MoAu5 in Cmmm by DFT (PBEsol) (remark: not the ground state) => softest optical mode frequency at q = 0 (negative if unstable) 69.13 cm⁻¹